LiMgLaPd₂ (space group I4̄m2), -0.8% axial strain in the [100] direction
functional: PBEsol
near-Fermi-level density of states (DOS, window half-width ≈ 0.2 eV): 0.485 states/eV per atom
strain energy per atom: 0.243 meV/atom
stress along the uniaxial loading direction (positive for tension): -0.461 GPa